First-principles data

Cr$_{3}$N (P6$_{3}$22) | GGA-PBEsol | unit cell volume (8 atoms): 79.05 Å³ | volume per atom: 9.881 Å³
Ag$_{3}$Cu$_{4}$Hf$_{4}$Pd (I4mm) | MACE-MPA-0 (machine-learned potential) | unit cell volume: 403.6 Å³ | number of formula units Z: 2 | volume per atom: 16.82 Å³
MgAg2SnS4 (P-42m) | SevenNet-l3i5 (machine-learned potential) | unit cell volume (Z = 1): 196.5 Å³
Ba$_{3}$Y (Cmmm) | HISS | unit cell volume: 438.7 Å³ | number of formula units Z: 2 | volume per atom: 54.83 Å³
BiO$_{2}$Y$_{2}$ (I4/mmm) | DFT-LDA | unit cell volume: 189.3 Å³ | number of formula units Z: 2
AlFeLa$_{2}$O$_{6}$ (Fm$\bar{3}$m) | SevenNet-l3i5 (machine-learned potential) | unit cell volume: 462.6 Å³ | number of formula units Z: 4
C15 Au$_{2}$Na | GGA-PBEsol | unit cell volume (24 atoms): 474.1 Å³
N$_{2}$OZr$_{2}$ (I4/mmm) | PET-MAD-S 1.6 (machine-learned potential) | unit cell volume (Z = 2): 178.0 Å³
F$_{6}$NaSb (Fm$\bar{3}$m) | GGA-PBE | unit cell volume: 618.2 Å³ | number of atoms in the cell: 32
K3Sb (P63/mmc) | GGA-PBE | unit cell volume (8 atoms): 353.4 Å³
W5Re12Fe12 (I-43m) | GGA-PBE | unit cell volume: 807.4 Å³ | number of formula units Z: 2
B2 GaRu | MACE-MPA-0 (machine-learned potential) | unit cell volume (2 atoms): 28.04 Å³